Simulation summary

Crystal  Space group  Case  Method  Remark  M_tot per cell [μB]  Maximum spin magnetic moment on a single atom [μB]
MgZn7O8  Cm  neutral Zn vacancy (site 5 of 7), 32-atom cell  rev-vdW-DF2  doubtful: the moment doesn't fit the electron count, so bands are partly filled on this k-mesh  1.751  0.333